Ba2PdRhO6 [C2/m] was studied in r²SCAN, where its ΔHf equals -1.71 eV atom⁻¹. Ca2Ir4GeP3 [P-4m2] was studied in r²SCAN, where its ΔHf equals -0.85 eV atom⁻¹. Li3Ge3P7 [P2_1/m] was studied in r²SCAN, where its ΔHf equals -0.33 eV atom⁻¹. Within GGA-PBEsol, TaV3C4 [Pm-3m] is found to have a ΔHf of -0.52 eV atom⁻¹.